Within r²SCAN, RbCuCdO$_{2}$ [P2/c, #13] is found to have a nearest neighbours (Cu–O) of 1.82 Å, a nearest neighbours (Cd–O) of 2.27 Å and a nearest neighbours (Rb–O) of 2.94 Å.
A sheet of PtS2 [R-3m] (3 layers) was studied in HSEsol, where its mean electron mass equals 0.34 electron masses.